compound, symmetry, method, remark, result
Sr2IrAl, No. 38, r²SCAN, -, unit cell volume 234.2 Å³; number of formula units Z 2; volume per atom 29.28 Å³
Hf2InC MAX phase, P63/mmc, r²SCAN, -, unit cell volume 140.6 Å³; number of atoms in the cell 8; volume per atom 17.58 Å³
Ba3Pb2Ta2O12, No. 123, r²SCAN, -, unit cell volume 283.7 Å³; number of atoms in the cell 19
CoPtAl2, No. 146, EAM (force field), -, unit cell volume (hexagonal axes) 694.3 Å³; number of atoms in the cell 48
Sr3Ga9Al2, No. 71, r²SCAN, -, unit cell volume 588.8 Å³; number of formula units Z 2; volume per atom 21.03 Å³
bismuth thiophosphate, No. 73, AM05, -, volume of the conventional unit cell 2312 Å³; number of atoms in the cell 96
sodium ferrite, No. 12, r2SCAN+rVV10, doubtful, cell volume V 82.85 Å³; number of atoms in the cell 8; volume per atom 10.36 Å³
In3Ga, No. 139, PET-OMat-S (machine-learned potential), -, unit cell volume 200.9 Å³; number of atoms in the cell 8; volume per atom 25.11 Å³